DFT results

Within M05, Pb4ZnS4Se (R3m) is found to have a computed direct gap E_g,dir of 2.714 eV. ordered Ga0.5Al0.5As (P21/m) was studied in DFT (PBEsol), where its computed direct gap E_g,dir equals 0.320 eV. AsSe2 (C2/m) was studied in HSE06+D3(BJ), where its computed direct gap E_g,dir equals 1.621 eV. Within r2SCAN meta-GGA, YInSe3 (P21/m) is found to have a computed direct gap E_g,dir of 1.752 eV.